First-principles data

Compound & Space group & Theory & Volume of the conventional unit cell (Z = 4) [Å³] \\
\hline
Nb3As2Se5 & I4mm & r2SCAN & 768.0 \\